* trigonal AgSbP2O8 (#147): DFT-r2SCAN electron DOS effective mass 0.55 m₀, effective density of states in the conduction band at room temperature 1e+19 cm⁻³, energy separation to the next conduction band 1.61 eV, hole mass 4.8 m₀, hole DOS effective mass 8.1 m₀, effective DOS N_v (T = 300 K) 5.8e+20 cm⁻³
* MgGeAs2 (I-42d), at 300 K: DFT-r2SCAN frequency at 50% cumulative lattice thermal conductivity 47 1/cm, frequency at 90% cumulative lattice thermal conductivity 104 1/cm
* trigonal SrCa2As2 (strontium calcium arsenide) (#164), (0001) biaxial strain, ε = -2.4%: DFT-r2SCAN a-axis lattice constant 4.695 Å, unit-cell edge length c 7.826 Å, D_calc 3.530 g cm⁻³, average nearest-neighbor distance ⟨d_NN⟩ 2.946 Å, smallest first-neighbour distance of calcium 2.854 Å, distance from Ca to its farthest first-shell neighbor 3.124 Å
* CuNiAsS2 (Cmc21): DFT-r2SCAN resistivity–mean free path product along the worst axis 46.5 ×10⁻¹⁶ Ω m²
* cubic Ba-Sr-Rh-Au compound Ba6Sr2RhAu (#225): DFT-r2SCAN N(E_F) 0.76 per eV per atom
* orthorhombic Ca7SnN6 (calcium tin nitride) (#72), molybdenum atom occupying a tin lattice site: r2SCAN, against HSE06's band edges depth ΔE of the deepest defect level from the closer of E_c and E_v 0.40 eV
* PuICl6 (C2/m): r2SCAN+rVV10 V_zz(I) 185 ×10²¹ V/m², EFG asymmetry parameter η at the I site 0.05, I quadrupolar coupling magnitude 3072 MHz, highest-frequency I NQR line 921 MHz
* monoclinic Ba5V5O14 (barium vanadium oxide) (#5): DFT-HSE06 largest magnitude of the magnetisation integrated over one V-centred atomic sphere 1.48 Bohr magnetons
* a-Al2O3–largely disordered AlCd interface, interfacial oxygen 2 nm⁻²: r2SCAN with HSE06 band edges (remark: a learned potential made the glass; doubtful) p-SBH 4.597 eV
* spinel cadmium iron oxide: r2SCAN+U and HSE06 high-frequency relative permittivity 4.90, lattice contribution to the permittivity ε_latt 11.4, optical index n 2.21, refractive index anisotropy (Δn) 0.000, R (below E_g) 0.143, α_e 11.2 Å³ per formula unit [lab value: refractive index = 2.39 (at 589 nm)]
* CaMg3Ta2N6 (C2/m): DFT-r2SCAN 5d-projected electron count per Ta site in the occupied bands 2.7, Ta 5d-band center vs. VBM (occupied states) -3.61 eV, 2p-projected electron count per N site in the occupied bands 4.5, N 2p-band center vs. VBM (occupied states) -2.50 eV
* monoclinic Mg3Zr2TiN6 (magnesium zirconium titanium nitride) (#12): DFT-r2SCAN hull distance 31 meV per atom, crystal binding energy relative to isolated atoms 5.72 eV/atom, D_calc 4.90 g cm⁻³
* rhombohedral Al2Ga5As4Sb3 (#160), (10-10) biaxial strain, ε = -1.5%: r2SCAN+D4 calculated electronic band gap 0.00 eV
* Ba0.5Sr0.5ZrO3/BiLuO3 grown on Ba0.5Sr0.5ZrO3(001): a dielectric-dependent hybrid + spin-orbit coupling (remark: this method failed a lab check: barrier for electrons) conduction band step from the first layer to the second layer -0.819 eV
* tetragonal ReAlSi (rhenium aluminum silicide) (#129): DFT-r2SCAN electron DOS effective mass 1.6 m₀, effective density of states in the conduction band at room temperature 5.3e+19 cm⁻³, energy separation to the next conduction band 1.41 eV, hole mass 0.38 m₀, hole DOS effective mass 0.97 m₀, effective DOS N_v (T = 300 K) 2.4e+19 cm⁻³
* monoclinic Ca-Pt-Ga compound Ca3Pt2Ga4 (#12): DFT-r2SCAN DOS at the Fermi level (SOC included) 0.49 per eV per atom